GaO₆Sc₂V [R3, no. 146]
functional: r2SCAN+U
per-axis rms displacement of Sc atoms from equilibrium at 0 K: 0.041 Å
per-axis rms displacement of Ga atoms from equilibrium at 0 K: 0.037 Å
per-axis rms displacement of V atoms from equilibrium at 0 K: 0.037 Å
per-axis rms displacement of O atoms from equilibrium at 0 K: 0.054 Å

B₆BrNa₃O₁₀ [Pnma, no. 62]
functional: DFT (r2SCAN)
E_f: -2.49 eV atom⁻¹

Ba2Ta5Nb10O32 [P-1], gap: HSE06, wavelength: 248, period: 100, width: 30, height: 150
functional: Meep, on r2SCAN
wire grid polarizer contrast ratio at 248 nm: 40.7 dB
WGP transmittance at 248 nm: 38 %

Al₃SnV₁₂ [Pmmm, no. 47], neutral point defect Vac_Al (site 1 of 2), 32-atom simulation cell, with respect to the elemental phases
functional: DFT (LDA)
remark: doubtful: it includes the strain energy of another functional's geometry
E_form: 3.99 eV

Co₃CuW₂ [R3̄m, no. 166]
functional: AM05
near-Fermi-level density of states (DOS, window half-width ≈ 0.2 eV): 1.551 states/eV per atom
spin polarisation in the vicinity of the Fermi level: -32.08 %
largest single-site spin moment (m_max): 0.784 Bohr magnetons

BaBi₂O₄ [C2/m, no. 12], under an applied pressure of 3 GPa
functional: HSE06+D3(BJ)
lowest q = 0 optical phonon frequency ν_opt (minus sign if imaginary): 44.79 cm^-1

La₂Ni₄Sb₃Sn [P4̄m2, no. 115]
functional: DFT (r2SCAN)
unscreened intraband plasma energy: 3.99 eV
minimum Drude plasma frequency over polarization directions: 3.30 eV
lowest-energy plasmon: 14.81 eV
solar absorptivity of the opaque material: 48 %
T_lum (film thickness 10 nm): 32 %
width of the hyperbolic region: 0.00 eV

AgAsIn₂S₂ [I4̄m2, no. 119]
functional: r2SCAN + spin-orbit coupling
remark: The undoped crystal's own electrons and holes change the coefficient by 10 μV/K or more up to 10¹⁹ per cm³ at 600 K and up to 10²⁰ at 900 K, and the second set's often at heavier doping and lower temperature too. Those values, of which some even have their sign reversed, hang on the gap, and on giving electrons and holes the same relaxation time. r2SCAN usually makes a gap too narrow. HSE06 gives these bands a gap of 0.77 eV
Seebeck coefficient α at 300 K without doping: -335 uV/K
Seebeck coefficient α at 600 K without doping: -163 uV/K
Seebeck coefficient α at 900 K without doping: -115 uV/K

Ce2AgP2N [C2/m]
functional: DFT (r2SCAN)
E_f: -1.23 eV atom⁻¹

Sr3Ce2ThP6 [C2/m]
functional: r2SCAN+rVV10 shifted to the HSE06 gap
n(589 nm) at 4° from the a axis: 3.57
n (E ∥ b, λ = 589 nm): 3.70
n(589 nm) nearly ⊥ ab: 2.97

m-O₂Zr, point defect Na_Zr
functional: DD-RSH-CAM
remark: further charges may be stable
(+/0) defect level above the top of the valence band: 1.38 eV
(+/0) defect level below the bottom of the conduction band: 4.89 eV
(0/3-) defect level above the top of the valence band: 2.30 eV
(0/3-) defect level below the bottom of the conduction band: 3.97 eV

S₄Se₂TiV₂ [P3̄m1, no. 164]
functional: vdW-DF
E_f: -1.19 eV atom⁻¹

non-crystalline aluminum lanthanum oxynitride (La/(Al+La) = 0.05, N/(N+O) = 0.5)
functional: r2SCAN+rVV10
remark: a learned potential made the glass
mass density: 3.38 g/cm³

InIr₃Te₅ [P2/m, no. 10]
functional: DFT (r2SCAN)
DOS at the Fermi level (SOC included): 0.22 per eV per atom

CdCl₂ (0001)/Si (111) stack
functional: r2SCAN+rVV10 with HSE06 band edges
valence band offset ΔEv (positive if lower in Si): -3.67 eV
conduction band offset ΔEc (positive if lower in Si): 0.0746 eV

SrCuSi2 [P21/m]
functional: DFT (r2SCAN)
ωp: 3.55 eV
vF,rms: 6.06 ×10⁵ m/s
ρλ: 25.4 ×10⁻¹⁶ Ω m²
smallest principal plasma frequency: 2.29 eV
maximum Drude plasma frequency: 4.98 eV
ρλ along the most favorable axis: 13.7 ×10⁻¹⁶ Ω m²